DFT results

[HSE06+D3] ICl3 in Pnma: conventional cell volume (16 atoms) = 454.2 Å³, volume per atom = 28.39 Å³